Simulation summary

formula	space group	method	result
monoclinic SeOCl2	P2_1/c	r²SCAN+rVV10	unit cell volume (Z = 4) 371.7 Å³
half-Heusler YPtBi	-	CHGNet 0.3.0 (machine-learned potential)	volume of the conventional unit cell (Z = 4) 309.4 Å³
monoclinic BeGaSiN3	Cc	r2SCAN	unit-cell volume (Z = 4) 223.4 Å³
Mg3HgSe4	Pm-3m	r²SCAN+rVV10	conventional cell volume 170.3 Å³; number of formula units Z 1
V2AlC MAX phase	P63/mmc	rev-vdW-DF2	unit cell volume (Z = 2) 94.88 Å³
NaH2SI	Pmma	PET-OMat-S (machine-learned potential)	cell volume 252.8 Å³; number of atoms in the cell 10
cubic PtIn2	Fm-3m	r²SCAN-L	cell volume V (12 atoms) 268.3 Å³; volume per atom 22.35 Å³
trigonal Ni2GeAs2TeO12	P312	HSE06	conventional cell volume 182.7 Å³; number of atoms in the cell 18
rhombohedral Si4C3Sn	R3m	r2SCAN	conventional cell volume (hexagonal axes) 331.9 Å³; number of formula units Z 3; volume per atom 13.83 Å³
LaMg2GaO5	P1	r2SCAN	unit cell volume 796.3 Å³; number of atoms in the cell 72; volume per atom 11.06 Å³
monoclinic Pd3Au13	C2/m	r2SCAN	cell volume (Z = 2) 544.0 Å³
Ag4SrSb2	R-3m	HSE06	volume of the unit cell (hexagonal axes, 21 atoms) 499.4 Å³